Simulation summary

formula & space group & theory & result \\
\hline
Sr2EuCu2GaO7 & Ima2 & r2SCAN meta-GGA & unit-cell volume 680.7 Å³; number of atoms in the cell 52 \\
ordered BaAs$_{0.25}$P$_{2.75}$ & No. 1 & TM & unit cell volume 396.5 Å³; number of atoms in the cell 16 \\
ScGa$_{7}$Se$_{20}$ & No. 8 & rev-vdW-DF2 & unit-cell volume 1412 Å³; number of formula units Z 2 \\
BiSe & No. 194 & PBE+D3(BJ) & unit-cell volume 107.1 Å³; number of atoms in the cell 4 \\
CrMo2Si & Ama2 & BEEF-vdW & unit cell volume (Z = 4) 220.6 Å³ \\
YFeO3 & R3m & r2SCAN meta-GGA & conventional cell volume (hexagonal axes) 188.7 Å³; number of formula units Z 3; volume per atom 12.58 Å³ \\
Ba$_{3}$Ag$_{2}$Bi$_{4}$ & No. 12 & HISS & cell volume V 643.9 Å³; number of formula units Z 2 \\
NbW3S3Se5 & P3m1 & rev-vdW-DF2 & volume of the conventional unit cell 238.4 Å³; number of formula units Z 1; volume per atom 19.87 Å³ \\
Ga4PAs2Sb & Amm2 & GGA-PBEsol & volume of the conventional unit cell 375.0 Å³; number of formula units Z 2; volume per atom 23.43 Å³ \\
AsSe$_{2}$ & No. 5 & HSE06+D3 & cell volume V 661.4 Å³; number of atoms in the cell 24 \\
Zn$_{2}$PdO$_{3}$ & No. 10 & r2SCAN meta-GGA & volume of the conventional unit cell (Z = 2) 144.2 Å³ \\
Rb$_{2}$DyYS$_{4}$ & No. 10 & r²SCAN+rVV10 & cell volume V (8 atoms) 215.3 Å³ \\